DFT results

## MgBr2 in P-3m1, No. 164
r2SCAN+rVV10 results
bulk elastic modulus: 21 GPa

## Ti2Pb3O7 in I4/mmm, No. 139, electrons
r2SCAN with spin–orbit coupling results
thermoelectric power (TEP) at 300 K with doping of 1e+18 per cubic centimetre: -569 uV/K
thermoelectric power (TEP) at 300 K with doping of 1e+19 per cubic centimetre: -371 uV/K
thermoelectric power (TEP) at 300 K with doping of 1e+20 per cubic centimetre: -174 uV/K
thermoelectric power (TEP) at 300 K with doping of 1e+21 per cubic centimetre: -30 uV/K

## RhNiTa2 in P4mm, No. 99
r2SCAN results
(ρλ)_max (worst transport axis): 29.4 ×10⁻¹⁶ Ω m²

## V3Ta2C4 in C2/m, No. 12
r2SCAN results
L* value: 76
a*: 2
colour coordinate b*: 1
chroma in the CIE L*a*b* colour space: 2

## AcLaNa2Se4 in P2/m, No. 10
r2SCAN+rVV10 results
electron effective mass along an axis tilted 4 degrees from [10−1]: 0.53 m_0
electron effective mass along b: 0.67 m_0
electron effective mass along an axis tilted 7 degrees from [101]: 0.70 m_0

## NaAg5Br8 in I-4
r2SCAN+rVV10 results
DOS(EF): 0.70 per eV per atom

## ThCeK2Se4 in P2/m, No. 10
r2SCAN+rVV10 results
net magnetization: 0.0 μB/atom

## Ca2SrN2 in P-3m1, No. 164
derived from diffusion Monte Carlo on cohesion (with LDA's fixed nodes) and from the RPA on formation and cohesion (on r2SCAN's orbitals) results
RPA underestimation of the cohesive energy: 0.20 eV atom⁻¹

## FeH2C8O8F12 in P-1, No. 2
r2SCAN+U+rVV10 results
mean net atomic charge of Fe from Bader analysis: 1.62 e
mean net atomic charge of H from Bader analysis: 0.67 e
mean net atomic charge of C from Bader analysis: 1.87 e
mean net atomic charge of O from Bader analysis: -1.24 e
mean net atomic charge of F from Bader analysis: -0.67 e

## UHg3O6 in R-3, No. 148
HSE06 results
calculated electronic band gap: 3.5 eV

## CuBiOTe in P4/nmm, No. 129, (101) face, outermost layer Bi, subsurface CuO
r2SCAN results
work function φ: 3.6 eV

## Zn2LiKO3 in P42/mnm, No. 136
r2SCAN results
in-plane electron effective mass m*ab: 0.38 m_0
electron effective mass me* along the c direction: 0.34 m_0

## FrN4 in P6/mmm
r2SCAN+rVV10 results
net magnetization: 0.2 μB/atom

## chalcopyrite BeGeP2
r2SCAN results
formation energy: -0.3 eV atom⁻¹

## Cu2GaBS4 in I-4, at 600 K
r2SCAN results
ω at 50% κph accumulation (100 nm grains): 57 1/cm
ω at 90% κph accumulation (100 nm grains): 91 1/cm

## zinc-blende ZnSe in F-43m, N on Se's site next to a vacancy of Zn
HSE06 results
remark: N_Se–v_Zn can rearrange into a lower defect; shallow levels aren't counted
lowest stable charge state: -3 e